{"compound": "MgMnCo4", "space_group": "F-43m", "method": "r²SCAN", "highest magnetic moment on any atom [μ_B]": 3.81, "μ_0M_s [T]": 1.64, "absolute value of the spin polarization at E_F [%]": 58, "energy of the lowest non-ferromagnetic order relative to the ferromagnetic state [meV per magnetic atom]": 164}
{"compound": "RbLiFe2O4", "space_group": "Pma2", "method": "r2SCAN+U", "highest magnetic moment on any atom [μ_B]": 3.68, "μ_0M_s [T]": 0.00, "energy of the lowest non-ferromagnetic order relative to the ferromagnetic state [meV per magnetic atom]": -305}